Computed values

With HSE06+D3(BJ), we obtain for HfZrS3Te [Cm] (-1.5% biaxial strain in the (100) plane) a strain energy of 5.192 meV atom⁻¹ and an avg. in-plane stress (+ = tension) of -2.349 GPa.
With r2SCAN+U, we obtain for Cr3Ti(PO4)6 [P1] a Cr 3d electron count per atom (filled states) of 3.9, a chromium 3d band centre (filled states only, valence band top at zero) of -3.71 eV, a Ti 3d electron count per atom (filled states) of 1.9, a titanium 3d band centre (filled states only, valence band top at zero) of -4.13 eV, a P 3p electron count per atom (filled states) of 1.0 and a phosphorus 3p band centre (filled states only, valence band top at zero) of -5.39 eV.
Calculations on CoCuCr2O8 [C2/m] with DFT (PBEsol) yield an enthalpy of formation of -1.49 eV atom⁻¹.
With TM, we obtain for a neutral Al vacancy (6-fold site) in Co2AgCu2Al5 [Cm] (30-atom cell, from the pure elements) (remark: doubtful: it includes the strain energy of another functional's geometry) a formation energy of 2.85 eV.
Calculations on Pt substituting for Mo in MoO3-II [P21/m] (25% Pt) with optB86b-vdW (remark: doubtful: the moment doesn't fit the electron count, so bands are partly filled on this k-mesh) yield a cell spin magnetic moment of 1.857 μB and a largest single-site spin moment (m_max) of 0.801 μB.
Calculations on Mo2Se3S [P3m1] with r2SCAN+rVV10 and r2SCAN (remark: signs depend on the cell's orientation) yield an e15 coefficient of 0.03 C/m2, an e22 coefficient of 0.00 C/m2, an e31 coefficient of 0.02 C/m2 and an e33 coefficient of 0.14 C/m2.
With r2SCAN + spin-orbit coupling, we obtain for Ba2ScTaS6 [P21/c] (remark: The undoped crystal's own electrons and holes change the coefficient by 10 μV/K or more up to 10¹⁹ per cm³ at 900 K, and the second set's often at heavier doping and lower temperature too. Those values, of which some even have their sign reversed, hang on the gap, and on giving electrons and holes the same relaxation time. r2SCAN usually makes a gap too narrow. HSE06 gives these bands a gap of 1.47 eV) an intrinsic electrical conductivity in the most conductive direction divided by the relaxation time at 600 K of 0.00090 ×10¹⁸ per Ω m s, an intrinsic electrical conductivity in the most conductive direction divided by the relaxation time at 900 K of 0.049 ×10¹⁸ per Ω m s, a second-largest principal value of intrinsic σ/τ at 600 K of 0.00069 ×10¹⁸ per Ω m s, a second-largest principal value of intrinsic σ/τ at 900 K of 0.041 ×10¹⁸ per Ω m s, a smallest principal value of intrinsic σ/τ at 600 K of 0.00066 ×10¹⁸ per Ω m s and a smallest principal value of intrinsic σ/τ at 900 K of 0.039 ×10¹⁸ per Ω m s.
With DFT (r2SCAN), we obtain for BaPtIn2 [Cmcm] a (ρλ)_max (worst transport axis) of 23.7 ×10⁻¹⁶ Ω m².
With r2SCAN+rVV10 with HSE06 band edges, we obtain for the Rb3AuO(110)/InAs(110) interface a valence band offset ΔE_v (positive if lower in the substrate) of 0.75 eV and a conduction band offset ΔE_c (positive if lower in the substrate) of 1.43 eV.
With DFT (r2SCAN), we obtain for Mg3Zn8Sn [P3m1] a zz component of the Sn electric-field-gradient tensor in its principal axis system of 0.65 ×10²¹ V/m² and an EFG asymmetry parameter η at the Sn site of 0.00.
With DFT (r2SCAN), we obtain for Pt5Ag4 [I4/mmm] a small-sphere absorption in water over the 400–700 nm range of 18 μm²/μm³ and a small-sphere absorption in water over the 700–1350 nm range of 3.2 μm²/μm³.
With hybrid DFT (HSE06), we obtain for RbKSe3 [Cmc21] a calculated band-gap energy of 1.61 eV.
With DFT (r2SCAN), we obtain for Ag2MgO2 [P-1] an enthalpy of formation of -1.22 eV atom⁻¹.
With r2SCAN+U, we obtain for monoclinic tungsten(VI) oxide [P21/c] a bulk modulus B of 41 GPa. Measurements on WO3 (P21/c) find a bulk modulus of 27 GPa.
Calculations on Pd13Al2 [P-1] with DFT (r2SCAN) yield an average volume per atom of 14.7 A^3/atom.
Calculations on Sr3WO6 [P21/c] with hybrid DFT (HSE06) yield a calculated band-gap energy of 4.55 eV.